Calculated properties

Compound  Symmetry  System  Functional  Remark  Result
MnPt5  C2/m  (010) surface, ending in MnPt over 2 Pt and, on the other side, ending in 2 Pt over 2 Pt  r²SCAN  -  avg. surface energy γ_s 2.00 J m⁻²; average tensile surface stress (τ_11 + τ_22)/2 1.1 N/m
Sc5SeS4  Immm  -  r²SCAN  -  bulk modulus 102 GPa
MgGa2Se2Te2  C2  -  r²SCAN  -  atomic volume 29.1 Å³ per atom
AgPS2  R-3, rhombohedral  -  r²SCAN  -  elastic stiffness constant C15 -1.4 GPa
Cr2Ta2O11  R-3m, rhombohedral  two-dimensional (2D) nanosheet, thickness of 2 layers  LDA+U  -  surface ionization potential 8.50 eV
barium metagermanate (BaGeO3)  P212121, orthorhombic  N replacing O (N_O), position 4a, x/a = 0.21, y/b = 0.29, z/c = 0.95  r²SCAN with HSE06 band edges  further charges may be stable  E(1+/2+) - E_VBM 1.13 eV; E_CBM - E(1+/2+) 4.36 eV; E(0/1+) - E_VBM 1.64 eV; E_CBM - E(0/1+) 3.85 eV; E(1-/0) - E_VBM 2.31 eV; E_CBM - E(1-/0) 3.17 eV
Mg10GeTe12  P3, trigonal  -  r²SCAN+rVV10  -  total magnetic moment per atom 0.00 μB/atom
hexagonal Dy(OH)3  P63/m  holes  r²SCAN+SOC  -  highest power factor normalised by the relaxation time at 300 K 5.0 ×10¹⁰ W/(m K² s); highest power factor normalised by the relaxation time at 600 K 17 ×10¹⁰ W/(m K² s); highest power factor normalised by the relaxation time at 900 K 27 ×10¹⁰ W/(m K² s)